First-principles data

- NiHf2S4 (No. 8): r2SCAN meta-GGA excess energy of the non-polar reference phase over the polar crystal 183 meV/atom
- RbTiO(PO4) (No. 33), Ga incorporated on the Ti sublattice, 4a (0.25, 0.76, 0.82): r2SCAN with HSE06 band edges emission linewidth at 300 K for electron capture by the 0 charge state 0.85 eV
- LaPr3Al4O12 (No. 155): r2SCAN meta-GGA density 6.63 g/cm³, formation energy ΔE_cp relative to the most competing phases 1 meV/atom
- Zn2MoO4(Se0.2Te0.8O3) (No. 4), random solid solution: r2SCAN meta-GGA formation energy per atom -1.68 eV/atom
- BaPdCuGa (No. 160): DFT (PBEsol) atomic volume 22.6 Å³ per atom
- B-type Ho2O3: HSE06 hybrid DFT (remark: 4f levels left out) theoretical E_g (direct) 5.86 eV, theoretical band gap including spin-orbit coupling 5.62 eV [measured: Ho2O3 (Ia-3): band gap = 5.3 eV]
- Al2Cr4Se9 (No. 165): r2SCAN meta-GGA V_zz at the Al nucleus 0.196 ×10²¹ V/m², EFG asymmetry parameter η at the Al site 0.00, size of the Al NMR quadrupolar coupling C_Q 0.696 MHz, frequency of the uppermost Al NQR line 0.209 MHz
- C4H14F4N2Si (P21/c): r2SCAN+rVV10 N 2p orbital occupancy per atom 4.1, nitrogen 2p band centre (filled states only, valence band top at zero) -3.98 eV, H 1s orbital occupancy per atom 0.7, hydrogen 1s band centre (filled states only, valence band top at zero) -3.97 eV, Si 3p orbital occupancy per atom 0.8, silicon 3p band centre (filled states only, valence band top at zero) -4.22 eV
- Ac2HgOsO8 (C2/m): r2SCAN meta-GGA Os 5d orbital occupancy per atom 4.6, osmium 5d band centre (filled states only, valence band top at zero) -5.71 eV, O 2p orbital occupancy per atom 4.7, oxygen 2p band centre (filled states only, valence band top at zero) -2.12 eV
- CdI2-type TiTe2: r2SCAN+rVV10 real part of the dielectric function at 633 nm 4.4, imaginary part of the relative permittivity at 633 nm 7.1
- SrYCuTe3 (No. 63): r2SCAN with spin–orbit coupling spin-splitting energy ΔE (VB) 0.00 meV, spin-splitting parameter α of the valence band 0.00 eV Å, energy separation of the spin-split conduction bands 0.00 meV, CB spin-splitting coefficient α 0.00 eV Å
- Tl3Zn2CrF9 (No. 12): r2SCAN+U net magnetization 0.22 T